orthorhombic CaSn2O3 (calcium tin oxide) (space group Pnma) by HSE => theoretical least direct gap 2.18 eV, theoretical band gap with spin-orbit coupling 2.10 eV, theoretical least direct gap with spin-orbit coupling 2.18 eV
orthorhombic CdCu2GeTe4 (space group Ama2) by MACE-MPA-0 (machine-learned potential) => volume 30 Å³ per atom
GaB4P5 (space group Imm2), neutral P vacancy (next to 2 B and 2 Ga), 30-atom cell by GGA-PBEsol (remark: doubtful: the moment doesn't fit the electron count, so bands are partly filled on this k-mesh) => net spin moment of the cell 0.541 μB, largest spin moment on one atom 0.089 μB
amorphous SiNH (atomic ratio Si:N:H = 36.4:37.7:26, mass density 2.3 g cm⁻³) by r²SCAN+rVV10 (remark: a learned potential made the glass) => Cahill-Pohl minimum thermal conductivity at 300 K 1.4 W/(m K), Cahill-Pohl minimum thermal conductivity at high temperature 1.9 W/(m K), longitudinal speed of sound 7.93 km/s, transverse speed of sound 4.65 km/s
monoclinic C6H16CdN2O11 (space group C2/c) by r²SCAN+rVV10 => mean Bader basin volume (N) 13.5 Å³, mean Bader basin volume (H) 2.8 Å³, mean Bader basin volume (Cd) 14.8 Å³, mean Bader basin volume (C) 5.7 Å³, mean Bader basin volume (O) 16.8 Å³
triclinic PbSnGe2Si8 (space group P1), +1.2% biaxial strain in the (010) plane by PET-OMat-S (machine-learned potential) => lowest optical phonon at the zone centre (negative if imaginary) 56.39 cm⁻¹
hexagonal DyAgSi (dysprosium silver silicide) (space group P-62m) by r²SCAN => elastic constant (C11) 163 GPa, elastic constant (C12) 53.0 GPa, elastic constant (C13) 67.0 GPa, elastic constant (C33) 172 GPa, elastic constant (C44) 72.8 GPa
orthorhombic Ru4Sr2Si3Ge (space group Amm2) by r²SCAN (remark: without LO-TO splitting) => highest zone-center phonon frequency 419 cm⁻¹
ZrTe5 (space group Cmcm) by r²SCAN+rVV10 => highest mode slope 3.1 cm-1/GPa, highest mode Gruneisen parameter 0.29, least Gruneisen parameter of modes from 50 cm-1 -0.25, bulk modulus 22 GPa
cubic Rb2AgYF6 (rubidium silver yttrium fluoride) (space group Fm-3m) by SCAN+rVV10 => formation energy -3.2 eV per atom
orthorhombic SrCaMgP2 (strontium calcium magnesium phosphide) (space group Cmc21), mobile electrons by r²SCAN + SOC => Seebeck coefficient at 900 K (doping 1e+18 per cm³) -554 μV/K, Seebeck coefficient at 900 K (doping 1e+19 per cm³) -358 μV/K, Seebeck coefficient at 900 K (doping 1e+20 per cm³) -178 μV/K, Seebeck coefficient at 900 K (doping 1e+21 per cm³) -78 μV/K
h-boron nitride (space group P63/mmc), N antisite on the B site paired with a vacant B site by HSE (remark: the host may rearrange around N_B–v_B(-3); N_B–v_B(-3) may not be converged) => net spin moment (charge -3) 0 μB
orthorhombic MoRb2I5Br (space group Fmm2) by HSE => sizes of the largest moments within atomic spheres (Mo) 1.69 μB
amorphous As44Ge16P7Se33 by r²SCAN+rVV10 (remark: a learned potential made the glass; this method failed its lab check; its conductivities tend to be low) => Allen-Feldman thermal conductivity at 300 K 0.163 W/(m K), thermal diffusivity at 300 K 0.114 mm²/s
trigonal AgSeF6 (space group P312) by r²SCAN => states at the Fermi level per eV per atom of its element (Ag 4d) 0.45, states at the Fermi level per eV per atom of its element (Se 4p) 0.009, states at the Fermi level per eV per atom of its element (F 2p) 0.20
hexagonal Sc6ZnBi2 intermetallic (space group P-62m) by r²SCAN => site moments (Bi) -0.04 μB